Calculated properties

Calculations on BiCoS₂ (No. 166) with DFT-r2SCAN yield a ratio of absorption cross-section to particle volume for a small sphere suspended in water at wavelengths of 400 to 700 nm of 15 μm²/μm³ and a ratio of absorption cross-section to particle volume for a small sphere suspended in water at wavelengths of 700 to 1350 nm of 6.1 μm²/μm³.

Calculations on Zr₃Nb (No. 63) with DFT-r2SCAN yield a ratio of absorption cross-section to particle volume for a small sphere suspended in water at wavelengths of 400 to 700 nm of 12 μm²/μm³ and a ratio of absorption cross-section to particle volume for a small sphere suspended in water at wavelengths of 700 to 1350 nm of 3.4 μm²/μm³.

With DFT-r2SCAN, we obtain for Ni₃Ir (No. 194) a ratio of absorption cross-section to particle volume for a small sphere suspended in water at wavelengths of 400 to 700 nm of 11 μm²/μm³ and a ratio of absorption cross-section to particle volume for a small sphere suspended in water at wavelengths of 700 to 1350 nm of 3.1 μm²/μm³.

With DFT-r2SCAN, we obtain for Y₁₀Si₃Sb₃ (No. 189) a ratio of absorption cross-section to particle volume for a small sphere suspended in water at wavelengths of 400 to 700 nm of 15 μm²/μm³ and a ratio of absorption cross-section to particle volume for a small sphere suspended in water at wavelengths of 700 to 1350 nm of 6.3 μm²/μm³.